Crystal & Symmetry & Theory & Result \\
\hline
Rh$_2$In$_{11}$ & Pm & r²SCAN & volume 25.7 Å³/atom \\
CaMn$_2$Ge$_2$ & I4/mmm & r²SCAN & calculated band gap 0.00 eV \\